[MACE-MPA-0 (machine-learned potential)] Sr2NbInO6 (Fm-3m): unit-cell volume = 568.9 Å³, number of formula units Z = 4
[PBEsol] BaSrSc4In2Ga2 (Amm2): unit-cell volume = 541.0 Å³, number of formula units Z = 2
[LDA] Ru5Au (P4/mmm): unit-cell volume (Z = 1) = 82.57 Å³, volume per atom = 13.76 Å³
[PW91] GaN: unit-cell volume (4 atoms) = 47.64 Å³
[LAK] hexagonal Laves phase ScFe2 (P63/mmc): unit-cell volume = 190.7 Å³, number of formula units Z = 4
[r2SCAN] LaNi2Zn2 (I4/mmm): unit-cell volume = 171.8 Å³, number of formula units Z = 2
[r2SCAN+rVV10] RbRhS2 (R-3m): unit-cell volume (hexagonal axes) = 249.0 Å³, number of formula units Z = 3
[r2SCAN+rVV10] CaHgF4 (I41/amd): unit-cell volume (Z = 4) = 328.3 Å³, volume per atom = 13.68 Å³
[LDA+U] BaSrCu4O4 (I-4m2): unit-cell volume = 292.5 Å³, number of formula units Z = 2
[r2SCAN+U] Bi12CoO20 (I23): unit-cell volume (66 atoms) = 1058 Å³
[r2SCAN+rVV10] C12H13N7O3 (P-1): unit-cell volume = 625.1 Å³, number of atoms in the cell = 70
[PBE+D3(BJ)] Sb2Se2Te (R3m): unit-cell volume (hexagonal axes, 15 atoms) = 418.3 Å³